Simulation summary

| crystal | method | spacing [Å] |
|---|---|---|
| Ce(001) on TiO2-ended BaTiO3(001) (cubic perovskite structure) | r2SCAN+rVV10 | 2.04 |